Compound & Symmetry & Functional & Result \\
\hline
Rb2LiTlCl6 & Fm-3m & PET-OMat-S (machine-learned potential) & cell volume (40 atoms) 1140 Å³ \\
Tl$_2$HfCl$_4$Br$_2$ & C2/m, no. 12 & HSE06 & cell volume 577.0 Å³; number of formula units Z 2 \\
ZrPtS$_4$ & I4$_1$md, no. 109 & PET-MAD-S 1.6 (machine-learned potential) & cell volume (24 atoms) 499.6 Å³; volume per atom 20.82 Å³ \\
Li$_2$Rh$_3$B$_2$ & Pbam, no. 55 & r2SCAN+rVV10 & cell volume 152.7 Å³; number of formula units Z 2 \\